Computed values

formula  symmetry  method  result
Ta2Sn  I4/mmm  DFT-r2SCAN  spectral width of the hyperbolic regime 0.00 eV; mean imaginary part of the interband dielectric function from 800 to 2500 nm 29
Ni4B3 on a Ge(111) substrate  -  DFT-r2SCAN  γ_int 0.92 J/m2
(NH3OH)C3H2O2N9  P1  r²SCAN+rVV10  avg. Bader charge (C) 1.55 e; avg. Bader charge (H) 0.53 e; avg. Bader charge (O) -0.63 e; avg. Bader charge (N) -0.60 e
Ti5O (titanium oxide)  C2/c  DFT-r2SCAN  average volume per atom 14.9 Å3/atom